First-principles data

## La2CoNi3P4 (P-4m2)
r²SCAN results
lanthanum 5d density of states at the Fermi energy per eV per lanthanum atom: 0.21
lanthanum 4f density of states at the Fermi energy per eV per lanthanum atom: 0.060
cobalt 3d density of states at the Fermi energy per eV per cobalt atom: 0.32
nickel 3d density of states at the Fermi energy per eV per nickel atom: 0.30
phosphorus 3p density of states at the Fermi energy per eV per phosphorus atom: 0.18

## orthorhombic BaAuGa₂Si (Imm2)
r²SCAN results
barium 5d density of states at the Fermi energy per eV per barium atom: 0.37
gold 5d density of states at the Fermi energy per eV per gold atom: 0.10
gallium 4s density of states at the Fermi energy per eV per gallium atom: 0.054
gallium 4p density of states at the Fermi energy per eV per gallium atom: 0.30
silicon 3p density of states at the Fermi energy per eV per silicon atom: 0.30

## tetragonal SrFePdP (P4/nmm)
r²SCAN results
strontium 4d density of states at the Fermi energy per eV per strontium atom: 0.25
iron 3d density of states at the Fermi energy per eV per iron atom: 0.55
palladium 4d density of states at the Fermi energy per eV per palladium atom: 0.22
phosphorus 3p density of states at the Fermi energy per eV per phosphorus atom: 0.069

## monoclinic Ba₃Cu₂Sn₄ (C2/m)
r²SCAN results
barium 5d density of states at the Fermi energy per eV per barium atom: 0.64
copper 3d density of states at the Fermi energy per eV per copper atom: 0.17
tin 5s density of states at the Fermi energy per eV per tin atom: 0.020
tin 5p density of states at the Fermi energy per eV per tin atom: 0.69

## hexagonal Zr₃Pd₂PtAl₃ (P6̄2m)
r²SCAN results
zirconium 4d density of states at the Fermi energy per eV per zirconium atom: 0.49
palladium 4d density of states at the Fermi energy per eV per palladium atom: 0.13
platinum 5d density of states at the Fermi energy per eV per platinum atom: 0.088
aluminum 3p density of states at the Fermi energy per eV per aluminum atom: 0.16

## Zr2Rh4In3 (C2/m)
r²SCAN results
zirconium 4d density of states at the Fermi energy per eV per zirconium atom: 0.36
rhodium 4d density of states at the Fermi energy per eV per rhodium atom: 0.28
indium 5s density of states at the Fermi energy per eV per indium atom: 0.026
indium 5p density of states at the Fermi energy per eV per indium atom: 0.21

## orthorhombic Co₃Rh₃Pt₂ (Pmmm)
r²SCAN results
cobalt 3d density of states at the Fermi energy per eV per cobalt atom: 0.83
rhodium 4d density of states at the Fermi energy per eV per rhodium atom: 0.95
platinum 5d density of states at the Fermi energy per eV per platinum atom: 0.54

## rhombohedral Ta₄Nb₃Ni₆ (R3̄m)
r²SCAN results
tantalum 5d density of states at the Fermi energy per eV per tantalum atom: 0.88
niobium 4d density of states at the Fermi energy per eV per niobium atom: 1.29
nickel 3d density of states at the Fermi energy per eV per nickel atom: 0.80

## orthorhombic HfPd₂Pt (Cmcm)
r²SCAN results
hafnium 5d density of states at the Fermi energy per eV per hafnium atom: 0.21
palladium 4d density of states at the Fermi energy per eV per palladium atom: 0.14
platinum 5d density of states at the Fermi energy per eV per platinum atom: 0.12

## orthorhombic Y₆MgIn₅ (Cmmm)
r²SCAN results
yttrium 4d density of states at the Fermi energy per eV per yttrium atom: 0.73
indium 5s density of states at the Fermi energy per eV per indium atom: 0.027
indium 5p density of states at the Fermi energy per eV per indium atom: 0.15

## monoclinic LaPd₃Sn₂ (C2/m)
r²SCAN results
lanthanum 5d density of states at the Fermi energy per eV per lanthanum atom: 0.67
lanthanum 4f density of states at the Fermi energy per eV per lanthanum atom: 0.087
palladium 4d density of states at the Fermi energy per eV per palladium atom: 0.27
tin 5s density of states at the Fermi energy per eV per tin atom: 0.037
tin 5p density of states at the Fermi energy per eV per tin atom: 0.52

## orthorhombic W₆MoCr (Cmmm)
r²SCAN results
tungsten 5d density of states at the Fermi energy per eV per tungsten atom: 0.29
molybdenum 4d density of states at the Fermi energy per eV per molybdenum atom: 0.35
chromium 3d density of states at the Fermi energy per eV per chromium atom: 0.69

## Mn2Fe4Ge2C (Fmmm)
r²SCAN results
manganese 3d density of states at the Fermi energy per eV per manganese atom: 0.48
iron 3d density of states at the Fermi energy per eV per iron atom: 0.47
germanium 4s density of states at the Fermi energy per eV per germanium atom: 0.016
germanium 4p density of states at the Fermi energy per eV per germanium atom: 0.17
carbon 2p density of states at the Fermi energy per eV per carbon atom: 0.12

## rhombohedral Ti₂V₃Co (R3̄m)
r²SCAN results
titanium 3d density of states at the Fermi energy per eV per titanium atom: 0.42
vanadium 3d density of states at the Fermi energy per eV per vanadium atom: 0.47
cobalt 3d density of states at the Fermi energy per eV per cobalt atom: 0.40

## monoclinic Sr₂Pt₂In₃Sn (Cm)
r²SCAN results
strontium 4d density of states at the Fermi energy per eV per strontium atom: 0.35
platinum 5d density of states at the Fermi energy per eV per platinum atom: 0.19
indium 5s density of states at the Fermi energy per eV per indium atom: 0.060
indium 5p density of states at the Fermi energy per eV per indium atom: 0.38
tin 5s density of states at the Fermi energy per eV per tin atom: 0.054
tin 5p density of states at the Fermi energy per eV per tin atom: 0.37

## orthorhombic Nb₂BeB (Amm2)
r²SCAN results
niobium 4d density of states at the Fermi energy per eV per niobium atom: 0.68
boron 2p density of states at the Fermi energy per eV per boron atom: 0.084

## monoclinic ordered Mg₀.₅Zn₁.₅Pd (C2/c)
r²SCAN results
palladium 4d density of states at the Fermi energy per eV per palladium atom: 0.14
zinc 3d density of states at the Fermi energy per eV per zinc atom: 0.006

## Ba2AgHfSe5 (Cmc21)
r²SCAN+rVV10 results
silver 4d density of states at the Fermi energy per eV per silver atom: 0.42
barium 5d density of states at the Fermi energy per eV per barium atom: 0.055
hafnium 5d density of states at the Fermi energy per eV per hafnium atom: 0.085
selenium 4p density of states at the Fermi energy per eV per selenium atom: 0.51

## Y3Rh2Pd (P4/mmm)
r²SCAN results
yttrium 4d density of states at the Fermi energy per eV per yttrium atom: 0.47
rhodium 4d density of states at the Fermi energy per eV per rhodium atom: 0.50
palladium 4d density of states at the Fermi energy per eV per palladium atom: 0.16

## hexagonal Ca₆PtBi₂ (P6̄2m)
r²SCAN+rVV10 results
calcium 3d density of states at the Fermi energy per eV per calcium atom: 0.33
platinum 5d density of states at the Fermi energy per eV per platinum atom: 0.047
bismuth 6s density of states at the Fermi energy per eV per bismuth atom: 0.006
bismuth 6p density of states at the Fermi energy per eV per bismuth atom: 0.17

## tetragonal Sr₃BiTe₄ (I4/mmm)
r²SCAN+rVV10 results
strontium 4d density of states at the Fermi energy per eV per strontium atom: 0.005
bismuth 6s density of states at the Fermi energy per eV per bismuth atom: 0.008
bismuth 6p density of states at the Fermi energy per eV per bismuth atom: 0.54
tellurium 5s density of states at the Fermi energy per eV per tellurium atom: 0.008
tellurium 5p density of states at the Fermi energy per eV per tellurium atom: 0.044

## Cr4GeC2S (P-6m2)
r²SCAN results
chromium 3d density of states at the Fermi energy per eV per chromium atom: 0.47
germanium 4s density of states at the Fermi energy per eV per germanium atom: 0.031
germanium 4p density of states at the Fermi energy per eV per germanium atom: 0.41
carbon 2p density of states at the Fermi energy per eV per carbon atom: 0.056
sulfur 3p density of states at the Fermi energy per eV per sulfur atom: 0.039

## tetragonal YNi₄Al₈ (I4/mmm)
r²SCAN results
yttrium 4d density of states at the Fermi energy per eV per yttrium atom: 0.56
nickel 3d density of states at the Fermi energy per eV per nickel atom: 0.44
aluminum 3p density of states at the Fermi energy per eV per aluminum atom: 0.19

## tetragonal RhPt (I4₁/amd)
r²SCAN results
rhodium 4d density of states at the Fermi energy per eV per rhodium atom: 1.86
platinum 5d density of states at the Fermi energy per eV per platinum atom: 1.17